Calculated properties

We ran HSE06 hybrid DFT on AuSiP (#166) and found that its mean atomic volume is 20.4 A^3/atom.
We ran r²SCAN+D4 on alpha-antimony(III) telluride (gap: HSE06, wavelength: 589, thickness: 500) and found that its calculated Kane parameter E_p for the transition across the lowest direct bandgap is 0.60 eV.
We ran r²SCAN+U on Mn₅Rb₂O₉ (#164) and found that its density is 4.47 g cm⁻³.
We ran DD-r²SCANH on magnesium tetraphosphide (#15) and found that its calculated band gap E_g is 1.71 eV.
When KCs₃I₄ (#221) is calculated with PET-OMAD-S (machine-learned potential), the Voigt–Reuss–Hill shear modulus is 4.06 GPa, the Young's modulus (Voigt–Reuss–Hill average) is 10.63 GPa, the highest Γ-point phonon frequency of the simulation cell is 69.00 1/cm, the mixing energy relative to KI and CsI in the Fm-3m structure is 15.85 meV per atom, the polycrystalline Poisson's ratio ν (Hill average) is 0.309 and the polycrystalline longitudinal elastic wave velocity v_l is 1.996 km/s.
We ran PET-OMat-S (machine-learned potential) on the (010) surface plane of AlGaAs₂ (#8) (4.0 Å thick) and found that its E_surf is 0.51 J m-2.
We ran r2SCAN meta-GGA on Ce₃SiCl₃ (#221) and found that its largest atom-resolved magnetic moment is 1.09 Bohr magnetons, its saturation magnetization is 0.07 T and its abs(P(E_F)) is 14 %.
When Al3BC (P63/mmc) is calculated with r²SCAN+rVV10, the electron density-of-states effective mass is 0.66 mₑ, the electron effective mass in the lightest direction is 0.22 mₑ, the m*_e along the heaviest axis is 0.46 mₑ, the vertical energy gap from the conduction band edge to the next band up is 0.35 eV, the density of states effective mass of holes m_dh is 1.32 mₑ and the m_h* along the lightest direction is 0.40 mₑ.
When the (11-20) surface plane of Ga₃PAs₂ (#156) (7.9 Å thick) is calculated with PBE0@PBE, the calculated band gap E_g is 2.35 eV.
We ran r²SCAN+rVV10 with independent particles and r²SCAN+rVV10's gap, at long wavelengths on SrKAs (#129) and found that its IPA birefringence Δn(0) in the static limit is 0.073 and its independent-particle refractive index in the long-wavelength limit is 2.44.
We ran r²SCAN+D3(BJ) on Al₃Ba₃Si₂GeH₃ (#146) (remark: doubtful: it includes the strain energy of another functional's geometry) and found that its mixing energy relative to BaAlGeH and BaAlSiH in the P3m1 structure is -0.131 meV per atom.
We ran DFT-LDA on AuCaAs (#216) and found that its lowest optical phonon frequency at Γ (imaginary shown as negative) is 106.8 1/cm.
When Sr2TaMoO6 (P21/c) is calculated with r2SCAN meta-GGA, the density is 6.99 g cm⁻³ and the cohesion energy is 6.40 eV atom⁻¹.
When Rb3Tl2Cl5 (P4/mmm) is calculated with r2SCAN meta-GGA, the electronic part of the relative permittivity (ε_el) is 3.39.
When delta-tungsten carbide (biaxially strained by +2.25% in the (10-10) plane) is calculated with GGA-PBE, the lowest optical phonon frequency at Γ (imaginary shown as negative) is 499.8 1/cm.
We ran r²SCAN+rVV10 fit to orders, mean field on Mn₄As₂Te (#166) (transition: Néel) and found that its T_N^MF (total-energy mapping) is 812 K.
We ran GGA-PBE on the (110) surface plane of zinc-blende ZnO (9.8 Å thick) and found that its surface electron affinity (EA) is 4.85 eV. Measurements on ZnO (P63mc) find a surface electron affinity of 4.3 eV (n-type).
When Ni3O4 (Fd-3m) is calculated with r²SCAN+U, the largest atom-resolved magnetic moment is 1.85 Bohr magnetons, the saturation magnetization is 0.00 T, the abs(P(E_F)) is 100 % and the energy gain of the FM state over the most stable alternative spin configuration is -62 meV per magnetic atom.
We ran GGA-PBE on Ba₂Li₂Te₃ (#166) and found that its mean atomic volume is 35.2 A^3/atom.
We ran PET-OMAD, Reuss's bound at 300 K (on a structure that the potential relaxed and DFT didn't) on ZrHf (#62) and found that its K_R (300 K, MLIP) is 92 GPa.
When K2TaSbO6 (Imma) is calculated with HSE06 hybrid DFT, the calculated band gap E_g is 4.62 eV.
When HgCdSe₂ (#156) is calculated with GGA-PBEsol, the formation energy from the elements is -0.37 eV atom⁻¹.
We ran r2SCAN meta-GGA on BiRbCs₂F₆ (#225) and found that its magnetic moment per atom is 0.00 Bohr magnetons per atom.
When Al₂Li₁₄Si₃ (#166) is calculated with GGA-PBE, the density is 1.35 g cm⁻³, the E_compound − E_competing phases is 10 meV per atom, the cohesion energy is 2.49 eV atom⁻¹ and the electronic DOS g(E_F) is 0.20 per eV per atom.